r²SCAN predicts that SrBi2OsO8 (Cmmm, no. 65) has an energy above the convex hull of 83 meV/atom, a cohesive energy of 4.55 eV atom⁻¹, a volumetric mass density of 7.26 g/cm3 and a DFT+SOC formation energy of -1.373 eV atom⁻¹. r2SCAN+rVV10 gives Rb2MgCdAs2 (P-4m2) an energy above the convex hull of 0.0 meV/atom, a cohesive energy of 2.52 eV atom⁻¹ and a volumetric mass density of 4.46 g/cm3. r2SCAN+rVV10 predicts that LiTlPu2Te4 (Cm, no. 8) has an energy above the convex hull of 31 meV/atom, a cohesive energy of 3.83 eV atom⁻¹, a volumetric mass density of 7.59 g/cm3 and a DFT+SOC formation energy of -1.108 eV atom⁻¹. r2SCAN+rVV10 gives C4H8AgNO4S2 (P21/c, no. 14) an energy above the convex hull of 403 meV/atom, a cohesive energy of 4.03 eV atom⁻¹ and a volumetric mass density of 2.53 g/cm3. r2SCAN+rVV10 gives K4OSe (P21/c) an energy above the convex hull of 72 meV/atom, a cohesive energy of 2.72 eV atom⁻¹ and a volumetric mass density of 2.37 g/cm3. r²SCAN predicts that Mg2Te2O7 (Cm, no. 8) has an energy above the convex hull of 59 meV/atom, a cohesive energy of 4.32 eV atom⁻¹, a volumetric mass density of 4.76 g/cm3 and a DFT+SOC formation energy of -1.777 eV atom⁻¹. r²SCAN gives Zr3WN6 (Cmc21, no. 36) an energy above the convex hull of 0.0 meV/atom, a cohesive energy of 6.80 eV atom⁻¹, a volumetric mass density of 7.20 g/cm3 and a DFT+SOC formation energy of -1.414 eV atom⁻¹. r²SCAN gives Li7SbAs4 (C2/c, no. 15) an energy above the convex hull of 0.0 meV/atom, a cohesive energy of 2.75 eV atom⁻¹, a volumetric mass density of 3.36 g/cm3 and a DFT+SOC formation energy of -0.663 eV atom⁻¹. r²SCAN gives Gd2GeO5 (P21/c, no. 14) an energy above the convex hull of 0.0 meV/atom, a cohesive energy of 6.36 eV atom⁻¹ and a volumetric mass density of 7.10 g/cm3. Experiment gives it a density of 7.07 g/cm³. r²SCAN gives Ba2SrMoO6 (C2/m, no. 12) an energy above the convex hull of 0.0 meV/atom, a cohesive energy of 5.72 eV atom⁻¹ and a volumetric mass density of 5.84 g/cm3. r2SCAN+rVV10 predicts that C6H14N4O4S (C2/c, no. 15) has an energy above the convex hull of 143 meV/atom, a cohesive energy of 4.33 eV atom⁻¹ and a volumetric mass density of 1.65 g/cm3. r²SCAN gives Eu2As6O11 (P1, no. 1) an energy above the convex hull of 46 meV/atom, a cohesive energy of 4.53 eV atom⁻¹ and a volumetric mass density of 5.23 g/cm3.